Computed values

According to r²SCAN, Ca3Au4Ge4 (space group Immm) has an energy above hull (E_hull) of 49 meV per atom, a cohesive energy of 3.83 eV per atom, a N(EF) of 0.42 per eV per atom, a band value of the electronic specific heat coefficient of 10.8 mJ/(mol K²), a ρ of 8.35 g/cm^3 and a spin-orbit-corrected formation energy per atom of -0.624 eV per atom. At the r2SCAN, harmonic, at constant volume level, TiTh2La2N5 (space group Immm) shows a harmonic vibrational heat capacity at 298 K calculated with r2SCAN of 215 J/(mol K). According to r²SCAN, Cu4Zr3Si2 (space group P-62m) has a CV,m at 50 K of 44.1 J/(mol K), a CV,m at 100 K of 122.4 J/(mol K), a CV,m at 200 K of 186.3 J/(mol K), a CV,m at 298 K of 205.2 J/(mol K), a CV,m at 600 K of 219.6 J/(mol K) and a CV,m at 1000 K of 222.3 J/(mol K). At the GGA-PBEsol level, MgCd3Se4 (space group Cm) shows an average linear thermal expansion coefficient at 300 K of 2.765 ppm/K, an average Grüneisen parameter at 300 K of 0.296, a Cp(300 K) of 190.64 J/(mol K) and a S_298.15 of 327.60 J/(mol K). At the r2SCAN+rVV10 level, UMgLi2Te4 (space group P2/m) shows an energy above hull (E_hull) of 42 meV per atom, a cohesive energy of 3.68 eV per atom, a N(EF) of 0.23 per eV per atom, a band value of the electronic specific heat coefficient of 4.40 mJ/(mol K²), a ρ of 5.94 g/cm^3 and a spin-orbit-corrected formation energy per atom of -1.045 eV per atom. At the r2SCAN+rVV10 level, SnCoBa (space group P4/nmm) shows an energy above hull (E_hull) of 304 meV per atom, a cohesive energy of 3.84 eV per atom, a N(EF) of 0.66 per eV per atom, a band value of the electronic specific heat coefficient of 4.65 mJ/(mol K²), a ρ of 6.22 g/cm^3 and a spin-orbit-corrected formation energy per atom of -0.277 eV per atom. At the PBEsol+DMFT level, the (110) surface of TaPd2Zn (space group P4/mmm) (4.0 Å film) shows a linear specific heat coefficient γ of 9.216 mJ/(mol K²). At the r²SCAN level, LaPdSi2 (space group Cmcm) shows an energy above hull (E_hull) of 16 meV per atom, a cohesive energy of 5.24 eV per atom, a N(EF) of 0.37 per eV per atom, a band value of the electronic specific heat coefficient of 3.52 mJ/(mol K²) and a ρ of 6.35 g/cm^3. According to r2SCAN+rVV10, melt-quenched amorphous Si0.7P0.16Mg0.14O1.94 (remark: a learned potential made the glass) has a vibrational entropy (300 K) of 1.74 k_B per atom and a zero point energy EZP of 102 meV per atom. According to r²SCAN, TiVAl2 (space group I4/mmm) has an energy above hull (E_hull) of 23 meV per atom, a cohesive energy of 4.51 eV per atom, a N(EF) of 0.45 per eV per atom, a band value of the electronic specific heat coefficient of 4.28 mJ/(mol K²) and a ρ of 4.15 g/cm^3. According to self-consistent phonons (a learned potential corrected by r2SCAN, on DFT's structure as the potential relaxed it when warm), La6MgIn (space group Fm-3m) (temperature: 300) has a S_vib (300 K, SCPH, r2SCAN-corrected MLIP) of 430.4 J/(mol K), a lowest temperature of dynamical stability from SCPH with an r2SCAN-corrected MLIP of 0.0 K and a SCPH anharmonicity σ at T = 300 K excluding zero-point fluctuations (interatomic potential corrected to the r2SCAN level) of 0.33. At the r²SCAN level, SnPdNd (space group P-62m) (remark: 4f levels left out) shows an energy above hull (E_hull) of 0.0 meV per atom, a N(EF) of 0.32 per eV per atom, a band value of the electronic specific heat coefficient of 2.25 mJ/(mol K²), a ρ of 8.87 g/cm^3 and a spin-orbit-corrected formation energy per atom of -0.962 eV per atom.